## Mn4Co8ZnIn3 (Pm-3m)
PBEsol results
volume of the conventional unit cell: 196.9 Å³
number of formula units Z: 1

## Pb3SnSe3Br2 (P3m1)
r2SCAN+rVV10 results
conventional cell volume: 274.5 Å³
number of atoms in the cell: 9